First-principles data

tetragonal VFr₂Cl₅F (space group I4mm) by r2SCAN+U+rVV10 => ΔE_hull 1 meV atom⁻¹, mass density 4.31 g/cc, energy of formation including the spin-orbit interaction -2.024 eV atom⁻¹
orthorhombic SnIn₄S₇ (space group Pmn2₁) by r2SCAN+rVV10 => ΔE_hull 107 meV atom⁻¹, cohesive energy per atom 3.59 eV atom⁻¹, mass density 4.05 g/cc, energy of formation including the spin-orbit interaction -0.622 eV atom⁻¹
trigonal CdHoRbBr₆ (space group P3̄1c) by r2SCAN+rVV10 (remark: 4f levels left out) => ΔE_hull 28 meV atom⁻¹, mass density 4.31 g/cc
tetragonal TbSF (space group P4/nmm) by r²SCAN (remark: 4f levels left out) => ΔE_hull 0.0 meV atom⁻¹, mass density 7.12 g/cc [expt.: density = 7.04 g/cm³ (tetragonal PbFCl type, X-ray density)]